DFT results

Task: estimate the DFT (r2SCAN) result for orthorhombic V<sub>2</sub>ZrC [Cmcm].
Answer: average DOS within approximately ±0.4 eV of the Fermi level 0.740 states/eV per atom

Q: What does r2SCAN+SOC give for a gallium dopant on a zinc site (GaZn) in monoclinic InZnGeAs<sub>3</sub> [Cm] (site fraction 1/6)?
A: The average DOS within approximately ±0.4 eV of the Fermi level is 0.078 states/eV per atom.